Computed values

PBEsol+DMFT predicts that tetragonal AlNb2Ta(110) in P4/mmm, tetragonal (7.2-Å-thick slab) has an electronic heat capacity coefficient γ of 12.192 mJ/(mol K²). PET-MAD, harmonic, on a structure that the potential relaxed and DFT didn't predicts that monoclinic NbAgSrO4 in C2/c, monoclinic has a ratio of the lowest phonon gap's upper edge to its lower (1 if there is no gap) by a learned potential of 1.13, a zero-point energy by a learned potential of 56.4 meV per atom and a vibrational entropy at 298 K by a learned potential of 179.9 J/(mol K). When SiO2 (C2/c) is measured, the Grüneisen parameter is 0.412 (coesite, 298 K), the bulk modulus is 101 GPa (coesite) and the heat capacity is 10.75 cal/(mol K) (coesite, 298 K). When SiO2 (amorphous, fused quartz fiber) is measured, the linear thermal expansion coefficient is 0.5 10⁻⁶/K. first-order quasi-harmonic phonons in HSE06 (with r²SCAN's k-mesh correction) gives coesite (SiO2) in C2/c a mean linear thermal expansion at 300 K by HSE06 of 0.1 10⁻⁶/K, a mean linear thermal expansion from 300 to 1000 K by HSE06 of 1.4 10⁻⁶/K, a mean Grüneisen parameter at 300 K by HSE06 of 0.010, a thermal pressure coefficient at 300 K by HSE06 of 0.02 MPa/K, a Reuss bulk modulus at 300 K by HSE06 of 107.7 GPa and a heat capacity at constant pressure at 300 K by HSE06 of 44.1 J/(mol K). r²SCAN predicts that Zr3In in Pm-3n has a lowest optical phonon at the zone centre (negative if imaginary) of 95.99 cm⁻¹, a mean linear thermal expansion coefficient at 300 K of 8.952 10⁻⁶/K, a mean Grüneisen parameter at 300 K of 1.489, a heat capacity at constant pressure at 300 K of 100.16 J/(mol K) and an entropy at 298.15 K of 152.56 J/(mol K).